Calculated properties

According to DFT-r2SCAN, β-ferrous sulphate has a unit-cell volume of 283.4 Å³ and a number of formula units Z of 4.
According to r2SCAN+U, Cu2La2O5 in Pnma has a unit-cell volume of 582.8 Å³ and a number of atoms in the cell of 36.
According to DFT-PBEsol, ZnHgSSe in R3m has a unit-cell volume (hexagonal axes) of 1140 Å³ and a number of formula units Z of 12.
At the DFT-r2SCAN level, Be2B2O5 in I-42m shows a unit-cell volume (Z = 2) of 175.1 Å³.
At the B3LYP level, AlB2-type TaB2 in P6/mmm shows a unit-cell volume (Z = 1) of 27.84 Å³.
At the WC level, Al2CuCo in Cmme shows a unit-cell volume of 195.5 Å³ and a number of formula units Z of 4.
According to DFT-PBEsol, TiRhBi in F-43m has a unit-cell volume of 237.5 Å³ and a number of atoms in the cell of 12.
At the DFT-r2SCAN level, Zn3Na2KP3 in P6_3/mmc shows a unit-cell volume (18 atoms) of 382.5 Å³ and a volume per atom of 21.25 Å³.
According to r2SCAN+U+rVV10, K2AgNiBr6 in I4/m has a unit-cell volume (Z = 2) of 556.0 Å³ and a volume per atom of 27.80 Å³.
According to r2SCAN+rVV10, SnSb2Te in R3m has a unit-cell volume (hexagonal axes) of 380.8 Å³ and a number of formula units Z of 3.
According to DFT-HSE06, GaInSeS2 in Cc has a unit-cell volume (Z = 4) of 514.4 Å³.
At the r2SCAN+D3(BJ) level, Al3InP3As in Pmm2 shows a unit-cell volume of 176.3 Å³ and a number of formula units Z of 1.